Simulation summary

1. Y₁₀Ge₃Te₃ (space group P6̄2m, #189): r²SCAN mean Bader effective charge QB of Y 1.24 e, mean Bader effective charge QB of Ge -2.28 e, mean Bader effective charge QB of Te -1.84 e
2. Rb2TeO4 (space group I4/mmm): MACE-MPA-0 (machine-learned potential) (remark: without LO-TO splitting) maximum zone-center phonon frequency (no LO-TO splitting) 659 cm⁻¹
3. Zr₆PtIn (space group Pm3̄, #200): r²SCAN K0 117 GPa
4. BaRuO₃ (barium ruthenate) (space group Pmn2₁, #31): r²SCAN density 6.47 g cm⁻³, decomposition energy ΔEd (compound minus competing phases) 18 meV atom⁻¹, cohesive energy per atom 5.40 eV per atom
5. HfVInC (space group P6₃mc, #186): r²SCAN g(EF) 0.42 per eV per atom
6. Zr₈O₃N₂ (space group C2/m, #12), (310) facet: r²SCAN surface energy σ 1.9 J/m²
7. tetragonal SrTiO3 (space group I4/mcm), Ti on Sr's site: r2SCAN with HSE06 band edges (remark: further charges may be stable; By its imaginary polar vibration the perfect crystal would distort at 0 K, and these numbers are for the undistorted form) (+2/+1) defect level above the top of the valence band 2.74 eV
8. Ca2VO4Cl (space group Pbcm): r²SCAN first moment of the normalized calcium partial phonon density of states 192 cm⁻¹, first moment of the normalized vanadium partial phonon density of states 431 cm⁻¹, first moment of the normalized oxygen partial phonon density of states 429 cm⁻¹, first moment of the normalized chlorine partial phonon density of states 149 cm⁻¹